Calculations on Ba4SrPa3O12 (Im-3m) with r2SCAN meta-GGA yield a states at the Fermi level of 0.66 per eV per atom.

Calculations on the Fe_Ga–H_i center in monoclinic gallia with HSE06 hybrid DFT yield a binding energy (positive if they attract) (Fe_Ga(+1) + H_i(+1) → Fe_Ga–H_i(+2)) of -0.31 eV, a binding energy (positive if they attract) (Fe_Ga(0) + H_i(+1) → Fe_Ga–H_i(+1)) of 0.02 eV and a binding energy (positive if they attract) (Fe_Ga(-1) + H_i(+1) → Fe_Ga–H_i(0)) of 0.70 eV.

With r²SCAN with HSE06 band edges, we obtain for As_i in orthorhombic As2BaZn2 a transition level above valence band (+1/-1) of 0.28 eV and a transition level below conduction band (+1/-1) of 0.51 eV.

With r2SCAN meta-GGA, we obtain for Mn4Pd5Pt4 (I4/m) a mean Bader charge (Mn) of 0.97 e, a mean Bader charge (Pd) of -0.33 e and a mean Bader charge (Pt) of -0.56 e.

Calculations on molybdenum(IV) telluride (P-6m2) ((0001) plane strained biaxially by +1%) with DFT-LDA yield an energy relative to the unstrained cell of 2.308 meV/atom and a mean in-plane stress, positive in tension of 1.448 GPa.

Calculations on SSe2Zr (P2_1/m) with r²SCAN+rVV10 yield an elastic constant (C46) of 1.6 GPa.

With r²SCAN+D3(BJ), we obtain for C14H14N4O6 (P-1) a theoretical band gap of 2.23 eV.

With HSE06 hybrid DFT, we obtain for titanium triselenide (P2_1/m) a theoretical band gap of 0.51 eV.

Calculations on Mo3Pd2Rh3 (Immm) with r2SCAN meta-GGA yield a volume of 14.6 Å³/atom.

Calculations on CGe2Si (R3m) with PET-OMAD-S (machine-learned potential) yield a volume of 15.9 Å³/atom.

With r2SCAN meta-GGA, we obtain for Ga3Ge2Y3Zn (P-62m) a permittivity at 633 nm (ε1) of 4.8 and a permittivity at 633 nm (ε2) of 24.

With r²SCAN+rVV10, we obtain for V_O⁰ (site 2 of 2) in Hf3La2O9 (I23) (vs. pure elements, 28 atoms/cell) a defect formation energy of 6.08 eV.